Computed values

Q: What does DFT (r2SCAN) give for Sn2Sc5Sb (space group I4/mcm, #140)?
A: The first-neighbor distance r(Sc–Sn) is 2.92 Å and the first-neighbor distance r(Sc–Sb) is 3.13 Å.

Q: What does hybrid DFT (HSE06) give for C10H16BrCuN4S2 (space group C2/c, #15)?
A: The calculated smallest valence-to-conduction band separation at the same k-point is 4.22 eV and the calculated fundamental gap including spin–orbit effects is 4.20 eV.